DFT results

We ran r²SCAN+rVV10, averaged at 300 K on LiCrSnSe4 (space group P2/m) and found that its mean hole mass is 1.04 mₑ.

When FeGa2O4 (space group I4_1/amd) is calculated with r²SCAN+rVV10, the largest atomic moment is 3.26 μB, the magnetisation is 0.00 T and the lead of parallel spins over the best other order is -21 meV per magnetic atom.